Simulation summary

At the r²SCAN level, Ta6NbMo (Cmmm) shows a unit cell volume of 283.2 Å³ and a number of atoms in the cell of 16.
At the r²SCAN+rVV10 level, SiSeF8 (P3, #143) shows a unit cell volume of 289.6 Å³ and a number of formula units Z of 2.
According to PET-MAD-S 1.6+D3(BJ) (machine-learned potential), Sc2In2N3F3 (C2, #5) has a unit cell volume of 269.4 Å³ and a number of formula units Z of 2.
At the GGA-PBEsol level, Te3MoO12 (P4/mmm, #123) shows a unit cell volume of 213.7 Å³, a number of formula units Z of 1 and a volume per atom of 13.36 Å³.
At the MACE-MPA-0 (machine-learned potential) level, HfZr2VN4 (Cm, #8) shows a unit cell volume of 180.6 Å³ and a number of formula units Z of 2.
At the r²SCAN level, MgZnAlNbO6 (R3, #146) shows a unit cell volume (hexagonal axes) of 302.1 Å³, a number of formula units Z of 3 and a volume per atom of 10.07 Å³.
At the GGA-PBE level, SrSnZr2O6 (Pmm2, #25) shows a unit cell volume of 147.8 Å³ and a number of formula units Z of 1.
At the vdW-DF level, PbWF6 (R-3, #148) shows a unit cell volume (hexagonal axes, Z = 3) of 413.0 Å³ and a volume per atom of 17.21 Å³.
According to r²SCAN+rVV10, Sn7Ge (P-43m, #215) has a unit cell volume of 265.6 Å³ and a number of atoms in the cell of 8.
At the r²SCAN level, AgBO2 (P2_1/c, #14) shows a unit cell volume of 209.3 Å³ and a number of atoms in the cell of 16.
At the r²SCAN+rVV10 level, Ba4P2O (I4/mmm, #139) shows a unit cell volume (14 atoms) of 438.5 Å³ and a volume per atom of 31.32 Å³.
At the r²SCAN-L level, Zn2InP2 (I4/mmm, #139) shows a unit cell volume of 200.8 Å³ and a number of formula units Z of 2.
According to LDA, La4Se3O4 (Amm2, #38) has a unit cell volume of 438.9 Å³, a number of formula units Z of 2 and a volume per atom of 19.95 Å³.
According to HSEsol, CeNiC2 (Amm2, #38) has a unit cell volume of 104.5 Å³, a number of atoms in the cell of 8 and a volume per atom of 13.06 Å³.
According to MACE-MPA-0 (machine-learned potential), LaTaO4 (P-4m2, #115) has a unit cell volume of 75.77 Å³ and a number of formula units Z of 1.
At the r²SCAN+U level, MgMnV4O12 (P1, #1) shows a unit cell volume (18 atoms) of 192.4 Å³.
At the vdW-DF3-opt1 level, ZrTiS6 (Pm) shows a unit cell volume of 154.4 Å³ and a number of formula units Z of 1.
According to GGA-PBEsol, CsAg2CeCl6 (R3, #146) has a unit cell volume (hexagonal axes, Z = 3) of 838.4 Å³.
According to SevenNet-0 (machine-learned potential), MgAuO2 (Cmmm, #65) has a unit cell volume (16 atoms) of 200.6 Å³ and a volume per atom of 12.54 Å³.
At the GGA-PBE level, LaPtSb (P6_3mc, #186) shows a unit cell volume of 153.7 Å³ and a number of atoms in the cell of 6.
According to r²SCAN+D3(BJ), Hf2TeSe (Imma, #74) has a unit cell volume of 369.7 Å³ and a number of formula units Z of 4.
According to r²SCAN, Ca2PdH6 (I4/mmm, #139) has a unit cell volume of 178.9 Å³, a number of atoms in the cell of 18 and a volume per atom of 9.940 Å³.
According to r²SCAN, PdAg6Au (P4/mmm, #123) has a unit cell volume (8 atoms) of 135.5 Å³.
According to r²SCAN, NiBiO4 (I4_1md, #109) has a unit cell volume of 279.0 Å³ and a number of formula units Z of 4.
At the GGA-PBE level, cristobalite-type AlPO4 (I-4, #82) shows a unit cell volume of 192.5 Å³ and a number of formula units Z of 2.
At the GFN1-xTB (tight binding) level, InAl2As3 (I-4m2, #119) (remark: doubtful: it relaxed to a cell whose proportions differ from the given one's by over 8%) shows a unit cell volume of 275.4 Å³, a number of formula units Z of 2 and a volume per atom of 22.95 Å³.
According to r²SCAN+rVV10, Tl4CrSe4 (C2/m, #12) has a unit cell volume (18 atoms) of 470.2 Å³.
According to SevenNet-0 (machine-learned potential), Mg2AgCuAs2 (P-4m2) has a unit cell volume (Z = 1) of 108.8 Å³ and a volume per atom of 18.14 Å³.
At the r²SCAN+rVV10 level, γ-CuI (F-43m, #216) shows a unit cell volume (Z = 4) of 213.9 Å³.
According to r²SCAN+rVV10, Si4BiAs5 (P-3m1, #164) has a unit cell volume of 492.8 Å³ and a number of formula units Z of 2.
At the rev-vdW-DF2 level, Zr2TaNbGe2 (P-4m2) shows a unit cell volume (6 atoms) of 112.5 Å³.
According to MACE-MPA-0+D3(BJ) (machine-learned potential), Ga6Te5Se (Cm, #8) has a unit cell volume (Z = 2) of 682.7 Å³.